Computed values

## rhombohedral KScTe2 [R-3m, no. 166], temperature: 300
self-consistent phonons (a learned potential corrected by r2SCAN+rVV10, on DFT's structure as the potential relaxed it when warm) results
lattice vibrational entropy at T = 300 K (SCPH, ML force field corrected to r2SCAN): 162.8 J/(mol K)
SCPH stabilisation temperature with a machine-learned force field corrected to the r2SCAN level: 0.0 K

## trigonal BaGaSiH [P3m1, no. 156], temperature: 300
self-consistent phonons (a learned potential corrected by r2SCAN, on DFT's structure as the potential relaxed it when warm) results
lattice vibrational entropy at T = 300 K (SCPH, ML force field corrected to r2SCAN): 108.0 J/(mol K)
SCPH stabilisation temperature with a machine-learned force field corrected to the r2SCAN level: 0.0 K

## TlInCl2 [Fm-3m], temperature: 300
self-consistent phonons (a learned potential corrected by r2SCAN+rVV10, on DFT's structure as the potential relaxed it when warm) results
lattice vibrational entropy at T = 300 K (SCPH, ML force field corrected to r2SCAN): 216.8 J/(mol K)

## rhombohedral Ba4BN3H2 [R-3m, no. 166], temperature: 300
self-consistent phonons (a learned potential corrected by r2SCAN, on DFT's structure as the potential relaxed it when warm) results
lattice vibrational entropy at T = 300 K (SCPH, ML force field corrected to r2SCAN): 287 J/(mol K)
SCPH stabilisation temperature with a machine-learned force field corrected to the r2SCAN level: 0.0 K

## CsCu3S2 [P-3m1], temperature: 300
self-consistent phonons (a learned potential corrected by r2SCAN+rVV10, on DFT's structure as the potential relaxed it when warm) results
lattice vibrational entropy at T = 300 K (SCPH, ML force field corrected to r2SCAN): 232.2 J/(mol K)
SCPH stabilisation temperature with a machine-learned force field corrected to the r2SCAN level: 0.0 K
anharmonicity score at 300 K for classical nuclei from SCPH with an r²SCAN-corrected ML potential: 0.27

## spinel ZnGa2O4, temperature: 300
self-consistent phonons (a learned potential corrected by r2SCAN, on DFT's structure as the potential relaxed it when warm) results
lattice vibrational entropy at T = 300 K (SCPH, ML force field corrected to r2SCAN): 119.7 J/(mol K)
SCPH stabilisation temperature with a machine-learned force field corrected to the r2SCAN level: 0.0 K

## cubic BaSi2S5 [Fd-3m, no. 227], temperature: 300
self-consistent phonons (a learned potential corrected by r2SCAN, on DFT's structure as the potential relaxed it when warm) results
lattice vibrational entropy at T = 300 K (SCPH, ML force field corrected to r2SCAN): 230.4 J/(mol K)
anharmonicity score at 300 K for classical nuclei from SCPH with an r²SCAN-corrected ML potential: 0.22

## monoclinic Cs2Ti2O5 [C2/m, no. 12], temperature: 300
self-consistent phonons (a learned potential corrected by r2SCAN, on DFT's structure as the potential relaxed it when warm) results
lattice vibrational entropy at T = 300 K (SCPH, ML force field corrected to r2SCAN): 233.1 J/(mol K)
SCPH stabilisation temperature with a machine-learned force field corrected to the r2SCAN level: 0.0 K